Calculated properties

Q: What does r2SCAN give for Cm₂Rh₃Cu [R3̄m]?
A: The ρλ figure of merit along the worst transport axis is 12.7 ×10⁻¹⁶ Ω m².

Task: estimate the r2SCAN result for IrRu₂YC [P4/mmm].
Answer: ρλ figure of merit along the worst transport axis 17.6 ×10⁻¹⁶ Ω m²

Task: estimate the r2SCAN result for La4Sn2Si [C2/m].
Answer: ρλ figure of merit along the worst transport axis 77.8 ×10⁻¹⁶ Ω m² and current spin polarization 22 %

Task: estimate the r2SCAN result for BiZrHfAs [P6₃mc].
Answer: ρλ figure of merit along the worst transport axis 51.8 ×10⁻¹⁶ Ω m²

Task: estimate the r2SCAN result for Sr3CaCu [P21/m].
Answer: ρλ figure of merit along the worst transport axis 43.0 ×10⁻¹⁶ Ω m² and current spin polarization -1 %

Q: What does r2SCAN give for Ga₃NiSr₂ [Pmm2]?
A: The ρλ figure of merit along the worst transport axis is 21.9 ×10⁻¹⁶ Ω m².

Task: estimate the r2SCAN result for ScVSi [P4/nmm].
Answer: ρλ figure of merit along the worst transport axis 27.5 ×10⁻¹⁶ Ω m² and current spin polarization 30 %

Task: estimate the r2SCAN result for IrPdTe₃ [Cmc2₁].
Answer: ρλ figure of merit along the worst transport axis 23.3 ×10⁻¹⁶ Ω m²

Q: What does r2SCAN give for IrRh₃Ca₂ [P6₃/mmc]?
A: The ρλ figure of merit along the worst transport axis is 14.6 ×10⁻¹⁶ Ω m².

Q: What does r2SCAN give for Al₂PtNi₂CoMn₂ [P4̄m2]?
A: The ρλ figure of merit along the worst transport axis is 14.8 ×10⁻¹⁶ Ω m² and the current spin polarization is 73 %.

Q: What does r²SCAN+rVV10 give for NbZrTe₄ [C2/m]?
A: The ρλ figure of merit along the worst transport axis is 82.7 ×10⁻¹⁶ Ω m².

Q: What does r2SCAN give for Ga₆PtMg [C2/m]?
A: The ρλ figure of merit along the worst transport axis is 15.1 ×10⁻¹⁶ Ω m².

Q: What does r2SCAN give for ZnLa₂Ge₃ [Fmmm]?
A: The ρλ figure of merit along the worst transport axis is 42.7 ×10⁻¹⁶ Ω m².

Q: What does r2SCAN give for Ga₃V₅ [I4/mcm]?
A: The ρλ figure of merit along the worst transport axis is 122 ×10⁻¹⁶ Ω m².

Q: What does r2SCAN give for W2CuP3 [C2/m]?
A: The ρλ figure of merit along the worst transport axis is 29.3 ×10⁻¹⁶ Ω m².

Q: What does r2SCAN give for Zn₃V₄Hf₂C₃ [C2/c]?
A: The ρλ figure of merit along the worst transport axis is 35.1 ×10⁻¹⁶ Ω m² and the current spin polarization is -12 %.

Q: What does r2SCAN give for Y2Rh4GaGe3 [P-4m2]?
A: The ρλ figure of merit along the worst transport axis is 23.8 ×10⁻¹⁶ Ω m².

Q: What does r2SCAN give for Zr₄HfSc₃ [Pmm2]?
A: The ρλ figure of merit along the worst transport axis is 25.8 ×10⁻¹⁶ Ω m².

Q: What does r2SCAN give for Mo₂La₃N₆ [I4/mmm]?
A: The ρλ figure of merit along the worst transport axis is 128 ×10⁻¹⁶ Ω m².

Task: estimate the r2SCAN result for In₄HfSc₅ [P4/mmm].
Answer: ρλ figure of merit along the worst transport axis 218 ×10⁻¹⁶ Ω m²

Q: What does r2SCAN give for CaSc2Au4In [R-3m]?
A: The ρλ figure of merit along the worst transport axis is 24.2 ×10⁻¹⁶ Ω m².

Q: What does r2SCAN give for Cu₄ZrGe₂ [P4₂/mnm]?
A: The ρλ figure of merit along the worst transport axis is 17.6 ×10⁻¹⁶ Ω m².

Q: What does r2SCAN give for La6ZnGa3 [P21/m]?
A: The ρλ figure of merit along the worst transport axis is 44.5 ×10⁻¹⁶ Ω m².

Q: What does r2SCAN give for InPd₅Sc₂ [Pbam]?
A: The ρλ figure of merit along the worst transport axis is 27.3 ×10⁻¹⁶ Ω m².